PBE run on CuAu-ordered Ga2AsSb (P-4m2) finished: volume of the unit cell = 107.7 Å³, number of formula units Z = 1
EAM (force field) run on AgMo3 (P4/mmm, tetragonal) (remark: doubtful: it relaxed to a cell whose proportions differ from the given one's by over 8%) finished: volume of the unit cell = 64.78 Å³, number of atoms in the cell = 4
optB88-vdW run on IrAu2 (I4/mmm, tetragonal) finished: volume of the unit cell (Z = 2) = 101.0 Å³
r2SCAN run on FrLaO2 (P63/mmc) finished: volume of the unit cell = 175.0 Å³, number of formula units Z = 2
r2SCAN run on Ca4MoW2SeO16 (P2) finished: volume of the unit cell = 310.2 Å³, number of formula units Z = 1
HSE06 run on Ba2MgV2O8 (R-3m, rhombohedral) finished: volume of the unit cell (hexagonal axes, Z = 3) = 568.6 Å³
MACE-MPA-0 (machine-learned potential) run on Ca2GeO4 (P-3m1, trigonal) finished: volume of the unit cell (Z = 2) = 201.3 Å³, volume per atom = 14.38 Å³
HISS run on KRbLaYTe4 (P2/m, monoclinic) finished: volume of the unit cell = 308.3 Å³, number of atoms in the cell = 8